First-principles data

formula, space group, functional, remark, result
Li₄FeNi₃O₈, R-3m, PBE+U, -, total magnetic moment per formula unit 8.0 μB
Na₄Ni₂AlGaF₁₄, C2/m, r2SCAN meta-GGA, not the ground state, magnetic moment 4.00 μB per formula unit